{"compound": "Sc6Rh5Pt", "space_group": "Cmmm", "method": "DFT (r2SCAN)", "G [GPa]": 46.3, "Young modulus [GPa]": 126, "Poisson coefficient": 0.36, "density [g/cc]": 8.10, "bulk modulus (K) [GPa]": 150, "AU": 0.41}
{"compound": "HgCd3Te4", "space_group": "P-4m2", "system": "(001) surface, ending in half a plane of Hg over Te", "method": "r²SCAN+rVV10", "surface energy σ [J/m2]": 0.2}
{"compound": "BaAgRhF6", "space_group": "P312", "method": "r²SCAN shifted to the HSE06 gap", "no(589 nm)": 1.60, "refractive index n in the crystallographic c direction at λ = 589 nm": 1.58}
{"compound": "Hg3O2Cl2", "space_group": "P21/c", "method": "DFT (r2SCAN)", "electron Fröhlich coupling constant": 1.41, "conduction-band polaron binding energy [meV]": 37, "effective mass of the electron polaron [m_0]": 0.37, "average energy of the polar longitudinal-optic modes [meV]": 26}